First-principles data

La6SbP2S3 [C2/m]; r2SCAN+rVV10; C44: 76.6 GPa; C55: 35.4 GPa; C66: 32.0 GPa; C15: 21.2 GPa; C25: -10.4 GPa; C35: -7.4 GPa
Bi₂Mg [C2/m]; r2SCAN+rVV10; C11: 42.8 GPa; C12: 30.4 GPa; C13: 27.3 GPa; C22: 47.8 GPa; C23: 33.1 GPa; C33: 48.9 GPa
SmNi2Si2 [I4/mmm]; r2SCAN; C11: 253 GPa; C12: 72.4 GPa; C13: 100 GPa; C33: 222 GPa; C44: 91.3 GPa; C66: 60.0 GPa
C₁₂H₈CdN₈ [C2/c]; r2SCAN+rVV10; C46: 0.4 GPa
CaC₈O₄F₄·4H₂O [P2₁/m]; r2SCAN+rVV10; C44: 16.9 GPa; C55: 15.5 GPa; C66: 4.4 GPa; C15: 0.7 GPa; C25: -8.1 GPa; C35: 4.4 GPa
Ti₂CoSr₃O₉ [P3̄m1]; r2SCAN+U; C11: 345 GPa; C12: 109 GPa; C13: 101 GPa; C33: 349 GPa; C44: 111 GPa; C14: 10.0 GPa
OsBiSe [P2₁/c]; r2SCAN; C44: 76.6 GPa; C55: 74.2 GPa; C66: 96.1 GPa; C15: 14.0 GPa; C25: -17.9 GPa; C35: -3.6 GPa
popovite (Cu₅O₁₀As₂); r2SCAN; C45: -6.7 GPa; C46: -8.4 GPa; C56: 5.6 GPa
Au₂NiLa₈ [C2/m]; r2SCAN; C44: 22.4 GPa; C55: 13.1 GPa; C66: 19.2 GPa; C15: 2.2 GPa; C25: 1.1 GPa; C35: -6.9 GPa
SnRhSr [P4/nmm]; r2SCAN+rVV10; C11: 109 GPa; C12: 37.7 GPa; C13: 38.7 GPa; C33: 72.2 GPa; C44: 24.2 GPa; C66: 44.8 GPa
C₁₂H₁₂CoN₁₀O₁₀S₂ [P1̄]; r2SCAN+rVV10; C44: 11.7 GPa; C55: 9.3 GPa; C66: 10.1 GPa; C14: 1.7 GPa; C15: -2.9 GPa; C16: -0.3 GPa
Ga₃Cu₂Mg₄ [C2/m]; r2SCAN; C46: -18.8 GPa